r²SCAN+rVV10 run on Fr2U3S6 in C2/m finished: formation enthalpy = -1.77 eV per atom
r²SCAN+rVV10 run on CsPmIn2Br6 in R3, no. 146 finished: volume = 38.5 A^3/atom
r²SCAN+rVV10 run on cubic BP (110)/tetragonal SrAu2O4 (112) finished: work of interfacial separation = 3.20 J/m2, shortest film–substrate distance = 1.39 Å, interface dipole = -1.15 eV
r²SCAN+rVV10 with HSE06 band edges run on platinum disulphide (PtS2) in R-3m, no. 166, F_S center finished: number of unpaired electrons (q = +1) = 0.00, number of unpaired electrons (q = 0) = 1
r²SCAN+rVV10 run on Pt3RhTe8 in R-3m, no. 166 finished: average QTAIM atomic volume of Pt = 20.5 Å^3, average QTAIM atomic volume of Rh = 17.6 Å^3, average QTAIM atomic volume of Te = 30.6 Å^3
r²SCAN with independent particles and HSE06's gap, where absorption reaches 1 per μm run on PaTaO5 in C2/c, no. 15 (remark: 0.34 eV above the gap) finished: absorption onset (α = 1 μm⁻¹) = 4.77 eV
r2SCAN run on Zr6NiSn2 in P-62m, no. 189, 119Sn Mössbauer spectrum finished: Sn isomer shift relative to CaSnO3 or SnO2 = 1.72 mm/s, quadrupole splitting ΔE_Q of Sn = -1.14 mm/s, V_zz at the Sn nucleus = 13.7 ×10²¹ V/m², η_Q(Sn) = 0.00
rSCAN run on TiMnO4 in I-4m2, no. 119 finished: maximum local spin moment = 2.828 μB